Computed values

At the r2SCAN level, tetragonal Na4BeAlSi4O12Cl (I-4, #82) shows an average phonon frequency of the Na atoms of 184 1/cm, an average phonon frequency of the Be atoms of 673 1/cm, an average phonon frequency of the Al atoms of 488 1/cm, an average phonon frequency of the Si atoms of 605 1/cm, an average phonon frequency of the O atoms of 521 1/cm and an average phonon frequency of the Cl atoms of 125 1/cm.
According to r2SCAN, Ta2GaC MAX phase (P63/mmc) has an average phonon frequency of the Ta atoms of 153 1/cm, an average phonon frequency of the Ga atoms of 153 1/cm and an average phonon frequency of the C atoms of 637 1/cm.
At the r2SCAN+rVV10 level, monoclinic LaSe2 (P2_1/c, #14) shows an average phonon frequency of the La atoms of 108 1/cm and an average phonon frequency of the Se atoms of 134 1/cm.
At the r2SCAN level, rhombohedral Sc6IrO12 (R-3, #148) shows an average phonon frequency of the Sc atoms of 271 1/cm, an average phonon frequency of the Ir atoms of 204 1/cm and an average phonon frequency of the O atoms of 440 1/cm.
At the r2SCAN level, monoclinic ThCN (C2/m, #12) shows an average phonon frequency of the Th atoms of 126 1/cm, an average phonon frequency of the C atoms of 518 1/cm and an average phonon frequency of the N atoms of 448 1/cm.
According to r2SCAN, cubic Nd2Zr2O7 (Fd-3m, #227) has an average phonon frequency of the Nd atoms of 119 1/cm, an average phonon frequency of the Zr atoms of 220 1/cm and an average phonon frequency of the O atoms of 403 1/cm.
According to r2SCAN, parawollastonite (CaSiO3) (P21/c) has an average phonon frequency of the Ca atoms of 227 1/cm, an average phonon frequency of the Si atoms of 593 1/cm and an average phonon frequency of the O atoms of 490 1/cm.
According to r2SCAN+U, tetragonal Cs2RbMn2F7 (I4/mmm, #139) has an average phonon frequency of the Cs atoms of 71 1/cm, an average phonon frequency of the Rb atoms of 86 1/cm, an average phonon frequency of the Mn atoms of 203 1/cm and an average phonon frequency of the F atoms of 220 1/cm.
At the r2SCAN+rVV10 level, trigonal GeS (P3m1, #156) shows an average phonon frequency of the Ge atoms of 138 1/cm and an average phonon frequency of the S atoms of 239 1/cm.
According to r2SCAN, cubic NiCo4S8 (F-43m, #216) has an average phonon frequency of the Ni atoms of 209 1/cm, an average phonon frequency of the Co atoms of 207 1/cm and an average phonon frequency of the S atoms of 276 1/cm.
At the r2SCAN level, CuMnCrS4 (Imma) shows an average phonon frequency of the Cu atoms of 141 1/cm, an average phonon frequency of the Mn atoms of 221 1/cm, an average phonon frequency of the Cr atoms of 237 1/cm and an average phonon frequency of the S atoms of 271 1/cm.
At the r2SCAN+rVV10 level, trigonal Ba3Te2S (P-3m1, #164) shows an average phonon frequency of the Ba atoms of 84 1/cm, an average phonon frequency of the Te atoms of 86 1/cm and an average phonon frequency of the S atoms of 158 1/cm.
According to r2SCAN, dolomite-type SrMg(CO3)2 has an average phonon frequency of the Sr atoms of 121 1/cm, an average phonon frequency of the Mg atoms of 320 1/cm, an average phonon frequency of the C atoms of 1021 1/cm and an average phonon frequency of the O atoms of 512 1/cm.
At the r2SCAN+rVV10 level, orthorhombic AuAsSe (Pca2_1, #29) shows an average phonon frequency of the Au atoms of 101 1/cm, an average phonon frequency of the As atoms of 177 1/cm and an average phonon frequency of the Se atoms of 161 1/cm.
According to r2SCAN, tetragonal CdZnSi2As4 (I-4, #82) has an average phonon frequency of the Cd atoms of 108 1/cm, an average phonon frequency of the Zn atoms of 140 1/cm, an average phonon frequency of the Si atoms of 335 1/cm and an average phonon frequency of the As atoms of 179 1/cm.
At the r2SCAN level, rhombohedral TlCd(NO2)3 (R3, #146) shows an average phonon frequency of the Tl atoms of 37 1/cm, an average phonon frequency of the Cd atoms of 114 1/cm, an average phonon frequency of the N atoms of 709 1/cm and an average phonon frequency of the O atoms of 422 1/cm.